{"formula": "Ba₂PaSe₂S₂", "sg": "I4/mmm", "xc": "r2SCAN+rVV10", "m_h (∥ ab) [m_e]": 0.22}
{"formula": "InSnCl₃", "sg": "R3c", "xc": "r2SCAN+rVV10", "m_h (∥ ab) [m_e]": 3.4, "hole effective mass along the c axis [m_e]": 7.4}
{"formula": "NaLu(SO₄)₂", "sg": "P2₁/m", "xc": "r²SCAN", "hole eff. mass (a direction) [m_e]": 1.8, "hole effective mass perpendicular to the ab plane [m_e]": 37}
{"formula": "Cs₃NbF₇", "sg": "Cm", "xc": "r²SCAN", "hole effective mass along [010] [m_e]": 43}
{"formula": "K2CeBiS4", "sg": "P2/m", "xc": "r2SCAN+rVV10", "hole effective mass along [010] [m_e]": 20}
{"formula": "CsCr3S3", "sg": "P63/m", "xc": "r²SCAN", "hole effective mass along the c axis [m_e]": 3.3}
{"formula": "C₆H₁₆O₄SSn", "sg": "P-1", "xc": "r2SCAN+rVV10", "hole effective mass at 18° from the b axis [m_e]": 3.9, "hole effective mass m_h* at 24° from the (100) normal [m_e]": 6.3, "effective mass of holes at 17° to the ab-plane normal [m_e]": 7.3}
{"formula": "AcNbO₄", "sg": "I4₁/a", "xc": "r²SCAN", "m_h (∥ ab) [m_e]": 2.6, "hole effective mass along the c axis [m_e]": 8.5}
{"formula": "Ba₃FeNb₂O₉", "sg": "C2/m", "xc": "r2SCAN+U", "effective hole mass along a direction 4° from the a axis [m_e]": 3.3, "hole effective mass along [010] [m_e]": 10, "effective mass of holes at 4° to the ab-plane normal [m_e]": 49}
{"formula": "C₆H₈Mn₃O₁₀P₂", "sg": "P2₁/c", "xc": "r2SCAN+rVV10", "hole effective mass along [010] [m_e]": 2.6, "hole eff. mass (2° from c) [m_e]": 2.9, "hole effective mass m_h* at 2° from the (100) normal [m_e]": 19}
{"formula": "MgP₃O₉", "sg": "Cc", "xc": "r²SCAN", "effective hole mass along a direction 13° from the a axis [m_e]": 17, "effective mass of holes at 13° to the ab-plane normal [m_e]": 34, "hole effective mass along [010] [m_e]": 44}
{"formula": "C₇H₇N₃O₂S", "sg": "P-1", "xc": "r2SCAN+rVV10", "effective hole mass along a direction 12° from the a axis [m_e]": 5.2, "hole effective mass at 20° from [1−10] [m_e]": 9.3, "effective mass of holes at 11° to the ab-plane normal [m_e]": 20}
{"formula": "Li₅Mn₂Fe₃O₁₀", "sg": "P-1", "xc": "r2SCAN+U", "effective mass of holes at 24° to the ac-plane normal [m_e]": 0.84, "hole effective mass m_h* at 17° from the (100) normal [m_e]": 8.1, "hole effective mass at 18° from [101] [m_e]": 30}
{"formula": "Sr₃CoTa₂O₉", "sg": "P-3m1", "xc": "r2SCAN+U", "m_h (∥ ab) [m_e]": 4.7, "hole effective mass along the c axis [m_e]": 44}
{"formula": "LaZnInTe₃", "sg": "Cmcm", "xc": "r2SCAN+rVV10", "hole eff. mass (a direction) [m_e]": 0.34, "hole effective mass along [010] [m_e]": 0.40, "hole effective mass along the c axis [m_e]": 0.85}
{"formula": "FrPbF₅", "sg": "Imma", "xc": "r²SCAN", "hole effective mass along [010] [m_e]": 2.0, "hole effective mass along the c axis [m_e]": 2.2, "hole eff. mass (a direction) [m_e]": 4.9}
{"formula": "Rb₂KTcO₄", "sg": "I-4", "xc": "r²SCAN", "m_h (∥ ab) [m_e]": 13, "hole effective mass along the c axis [m_e]": 7.7}
{"formula": "La3CF5", "sg": "C2/c", "xc": "r²SCAN", "effective mass of holes at 4° to the ab-plane normal [m_e]": 7.0, "hole effective mass along [010] [m_e]": 11, "effective hole mass along a direction 4° from the a axis [m_e]": 12}
{"formula": "CsNaNbOF₅", "sg": "Pbcn", "xc": "r²SCAN", "hole eff. mass (a direction) [m_e]": 9.8}
{"formula": "C₁₃H₁₀BrN₃O", "sg": "P-1", "xc": "r2SCAN+rVV10", "hole effective mass m_h* at 16° from the (100) normal [m_e]": 4.4, "hole effective mass at 16° from the b axis [m_e]": 7.9}
{"formula": "Rb₂Ca₂USe₆", "sg": "C2/m", "xc": "r2SCAN+rVV10", "hole effective mass along [010] [m_e]": 2.0, "hole effective mass m_h* at 10° from the (100) normal [m_e]": 2.3, "hole eff. mass (10° from c) [m_e]": 4.3}
{"formula": "TlCrGeS₃", "sg": "P2₁/m", "xc": "r²SCAN", "hole effective mass along [010] [m_e]": 0.31, "effective hole mass along a direction 17° from the a axis [m_e]": 0.59, "effective mass of holes at 17° to the ab-plane normal [m_e]": 2.7}
{"formula": "Au₂Am(SO₄)₄", "sg": "C2/m", "xc": "r²SCAN", "hole effective mass at 3° from [101] [m_e]": 2.0, "hole effective mass along [010] [m_e]": 4.2, "hole effective mass along [10−1] [m_e]": 41}
{"formula": "Cs₂NaTlBi₂", "sg": "Ibam", "xc": "r2SCAN+rVV10", "hole eff. mass (a direction) [m_e]": 0.27, "hole effective mass along the c axis [m_e]": 0.69, "hole effective mass along [010] [m_e]": 3.2}